Q: What does AM05 give for Mg3Hg4S2Se5 (R3m)?
A: The volume of the conventional unit cell (hexagonal axes, 42 atoms) is 1153 Å³.

Task: estimate the r2SCAN-L result for Zr2Hf3Sc (P-62m).
Answer: volume of the conventional unit cell (Z = 1) 137.3 Å³

Task: estimate the PBEsol result for Sc2Ag2SnS6 (C2/m).
Answer: volume of the conventional unit cell (22 atoms) 443.1 Å³

Q: What does HSE06 give for Sn2LiNaI6 (R3)?
A: The volume of the conventional unit cell (hexagonal axes) is 1193 Å³, the number of formula units Z is 3 and the volume per atom is 39.78 Å³.

Task: estimate the PBEsol result for Pd2NiGe2Si (P-4m2).
Answer: volume of the conventional unit cell (Z = 1) 86.72 Å³ and volume per atom 14.45 Å³

Task: estimate the HSEsol result for ZnHgSi2As4 (I-4).
Answer: volume of the conventional unit cell 354.4 Å³ and number of formula units Z 2

Task: estimate the r2SCAN result for Be3Cu (P63/mmc).
Answer: volume of the conventional unit cell 70.40 Å³ and number of atoms in the cell 8

Q: What does PET-OMat-S (machine-learned potential) give for B4Si (R-3m)?
A: The volume of the conventional unit cell (hexagonal axes, Z = 9) is 406.4 Å³.